Calculated properties

MACE-MPA-0 (machine-learned potential) run on V2Tl in I4/mmm finished: conventional cell volume (6 atoms) = 97.87 Å³
GGA-PBEsol run on La4Cu3Ge in Pmm2 finished: conventional cell volume (8 atoms) = 192.8 Å³